Simulation summary

* AlVTa2O8 (space group I-4): SevenNet-l3i5 (machine-learned potential) (remark: without LO-TO splitting) ω_max(Γ) 751 cm⁻¹
* hexagonal Nb2RuTi3 (space group P6_3/mmc): PBEsol (remark: without LO-TO splitting) ω_max(Γ) 395 cm⁻¹